First-principles data

(01-12)-oriented Ti5Al2C3 surface in R-3m by r2SCAN => γ_surf 2.10 J/m²
(110)-oriented MnAgZn surface in P4/nmm, film thickness 7.9 Å by PBEsol => γ_surf 1.73 J/m²
(01-12)-oriented ordered Sn0.125Ge0.875Te surface in R3m by r²SCAN+rVV10 => γ_surf 0.39 J/m²
(100)-oriented Ti2RuCoSi2 surface in Pmn21, film thickness 5.7 Å by r²SCAN+rVV10 => γ_surf 2.76 J/m²
Bi2O2(SO4) in P21/c, (110) slab by r2SCAN => γ_surf 0.36 J/m²
CsTlCu2Ge2Se6 in P4cc, (100) surface by r2SCAN => γ_surf 0.13 J/m²
(11-20)-oriented AcAg3Sc2O6 surface in P63/mcm by r2SCAN => γ_surf 0.63 J/m²
(010)-oriented CaNiGa4 surface in Cmcm, terminated by a half-occupied layer of Ga, with Ga beneath by r2SCAN => γ_surf 1.02 J/m²
(103)-oriented SrNi2P2 surface in I4/mmm, Ni-terminated, with P beneath by r2SCAN => γ_surf 0.76 J/m²
(10-17)-oriented alpha-aluminum(III) oxide surface by r2SCAN => γ_surf 2.20 J/m² [experiment: Al2O3 (R-3c): mean surface energy 1 J/m² (from equilibrium with liquid nickel, sessile drop)]
(110)-oriented La8Zn surface in I4/mmm, film thickness 7.5 Å by r²SCAN+SOC (remark: doubtful: it includes the strain energy of another functional's geometry) => γ_surf 0.73 J/m²
(11-23)-oriented YBiO3 surface in R3c by r2SCAN (remark: perhaps lowered by a distortion) => γ_surf 0.94 J/m²
(110)-oriented D03 Ta3W surface by r2SCAN => γ_surf 2.79 J/m²
(201)-oriented Na4Tl4Al6Si6O24BrF surface in P23 by r2SCAN (remark: perhaps lowered by a distortion) => γ_surf 1.17 J/m²
(021)-oriented Sr2Ni9Ga surface in Cmmm by r2SCAN => γ_surf 1.53 J/m²
Cu2NiSiS4 in Fmm2, (100) surface by r2SCAN => γ_surf 0.67 J/m²
Sr6CdHf(BO3)6 in R-3, (10-11) surface by r2SCAN => γ_surf 1.04 J/m²
(11-1)-oriented ordered CdGeAs0.5P1.5 surface in C2 by r2SCAN => γ_surf 0.68 J/m²
(131)-oriented Pa2Pt surface in Fmmm by r2SCAN => γ_surf 1.61 J/m²
(100)-oriented Ca3AlN surface in Pm-3m by r2SCAN => γ_surf 0.87 J/m²
(101)-oriented Rb3TbF6 surface in I4/mmm by r2SCAN => γ_surf 0.03 J/m²
(131)-oriented Rb3GdBr6 surface in C2 by r²SCAN+rVV10 => γ_surf 0.21 J/m²
(110)-oriented L12 scandium trialuminide surface in Pm-3m, terminated by a half-occupied layer of Al, with ScAl beneath by r2SCAN => γ_surf 1.56 J/m²
L10 PdAg in P4/mmm, (001) surface by r2SCAN => γ_surf 1.41 J/m²